Calculated properties

r²SCAN gives La5In3S (P-1) a total spin moment of 0.65 μB/formula unit.
r²SCAN predicts that antiperovskite InLa$_3$O has a total spin moment of 0.00 μB/formula unit.
r²SCAN+rVV10 gives AgAu$_3$Cr$_2$Pd$_2$ (#69) (remark: another spin order may be lower) a total spin moment of 8.52 μB/formula unit.
HSE06 predicts that HfO$_5$Y$_2$ (#8) has a total spin moment of 0.00 μB/formula unit.
r²SCAN+rVV10 predicts that Cs2ZnPdF6 (I4/mmm) has a total spin moment of 0.00 μB/formula unit.
HSE06 predicts that FeNi$_4$ (#71) has a total spin moment of 6.55 μB/formula unit.
PBE predicts that MnHfSi (Cmcm) (remark: another spin order may be lower) has a total spin moment of 1.20 μB/formula unit.
r²SCAN predicts that AgGe$_2$Na$_5$S$_7$ (#15) has a total spin moment of 0.00 μB/formula unit.